Computed values

the sodium lithium thallium iodide NaLiTl2I4 [P2/m, no. 10] was studied in r2SCAN+rVV10, where its volume of the unit cell equals 284.6 Å³, its number of formula units Z equals 1 and its volume per atom equals 35.57 Å³.
CoFePO4F [Cc, no. 9] was studied in r2SCAN+U, where its unit cell volume equals 723.8 Å³ and its number of formula units Z equals 8.
kesterite-type CZTSe was studied in r2SCAN+rVV10, where its unit cell volume (16 atoms) equals 364.3 Å³.
PtCu2P2 [Cmmm] was studied in r2SCAN+rVV10, where its cell volume V (10 atoms) equals 162.2 Å³.
Within OFR2, intermetallic Mg2Al [Pnma, no. 62] is found to have a unit cell volume of 239.6 Å³, a number of formula units Z of 4 and a volume per atom of 19.97 Å³.
intermetallic Pt4Ni [I4/mmm, no. 139] was studied in EAM (force field), where its volume of the conventional unit cell equals 140.9 Å³ and its number of atoms in the cell equals 10.
Within PBEsol, the tantalum rhenium silicide Ta4ReSi3 [I4/mcm, no. 140] is found to have a unit-cell volume of 484.2 Å³ and a number of formula units Z of 4.
MgNiF6 [R-3] was studied in r2SCAN, where its conventional cell volume (hexagonal axes) equals 263.3 Å³, its number of formula units Z equals 3 and its volume per atom equals 10.97 Å³.
bismuth cobaltite [Pcca, no. 54] was studied in r2SCAN, where its volume of the conventional unit cell equals 276.0 Å³ and its number of formula units Z equals 4.
BaTh2ZnP4 [Cmcm] was studied in r2SCAN+rVV10, where its unit-cell volume equals 830.7 Å³ and its number of formula units Z equals 4.
Within r2SCAN, intermetallic Y2PdZn7 [P-4m2, no. 115] is found to have a unit cell volume (Z = 1) of 177.1 Å³ and a volume per atom of 17.71 Å³.
Within r2SCAN, A-type Y2O3 [P-3m1] is found to have a volume of the unit cell (Z = 1) of 67.67 Å³.
Within PBE, MnP-type palladium monosilicide [Pnma, no. 62] is found to have a volume of the unit cell of 121.2 Å³, a number of formula units Z of 4 and a volume per atom of 15.15 Å³.
Within PBE, La2SbF2Cl [P4mm, no. 99] is found to have a volume of the unit cell of 135.7 Å³ and a number of formula units Z of 1.
the titanium telluride Ti2Te3 [P-1, no. 2] was studied in r2SCAN+rVV10, where its volume of the unit cell (Z = 4) equals 509.0 Å³ and its volume per atom equals 25.45 Å³.
the iron platinum antimonide FePtSb6 [C2/m, no. 12] was studied in r2SCAN+rVV10, where its cell volume (32 atoms) equals 779.5 Å³.